DFT results

Compound  Space group  Functional  Result
SnPbGe<sub>2</sub>  R3m  PBEsol  unit cell volume (hexagonal axes) 721.2 Å³; number of atoms in the cell 24
Rb<sub>3</sub>Ca<sub>2</sub>H<sub>7</sub>  I4/mmm  PBE  unit cell volume 489.4 Å³; number of atoms in the cell 24
Pt<sub>4</sub>Ga<sub>7</sub>  P-43m  r2SCAN  unit cell volume 205.7 Å³; number of atoms in the cell 11; volume per atom 18.70 Å³
ZnTiN<sub>2</sub>  Pna2<sub>1</sub>  r2SCAN  unit cell volume (16 atoms) 191.4 Å³
ZnGaSnSb<sub>3</sub>  Imm2  r2SCAN+rVV10  unit cell volume (12 atoms) 363.5 Å³
Zr2TiGeO8  Imm2  HSE06  unit cell volume (Z = 2) 270.8 Å³
BaSr<sub>2</sub>Hf<sub>3</sub>O<sub>9</sub>  Cmmm  PBE  unit cell volume 431.7 Å³; number of formula units Z 2
MoUIn2O8  Cmmm  r2SCAN+U  unit cell volume (Z = 2) 313.0 Å³
InGa<sub>2</sub>AlSb<sub>4</sub>  Pmm2  PBEsol  unit cell volume 241.5 Å³; number of formula units Z 1
alpha-CaB<sub>4</sub>O<sub>7</sub>  -  rVV10  unit cell volume (96 atoms) 961.0 Å³
Zr3CBi  Cmmm  r2SCAN  unit cell volume (Z = 4) 401.8 Å³
Ti<sub>3</sub>Ru<sub>4</sub>As  P4/mmm  r2SCAN  unit cell volume (Z = 1) 113.0 Å³; volume per atom 14.13 Å³
LaCeO<sub>2</sub>Br<sub>2</sub>  P4mm  r2SCAN+rVV10  unit cell volume 125.7 Å³; number of formula units Z 1
AgB  P6<sub>3</sub>/mmc  PBEsol  unit cell volume 49.41 Å³; number of atoms in the cell 4; volume per atom 12.35 Å³
Ca<sub>3</sub>SnSe<sub>4</sub>  P4/mmm  PBEsol  unit cell volume (8 atoms) 205.6 Å³; volume per atom 25.70 Å³
BiKRb2F6  Fm-3m  PBE  unit cell volume (40 atoms) 900.8 Å³; volume per atom 22.52 Å³